* Lu3MgN (Pm-3m): r2SCAN+rVV10 conventional cell volume (Z = 1) 104.5 Å³
* Mn$_{6}$RuPtC$_{2}$ (P4/mmm): MACE-MPA-0 (machine-learned potential) volume of the unit cell 114.2 Å³, number of atoms in the cell 10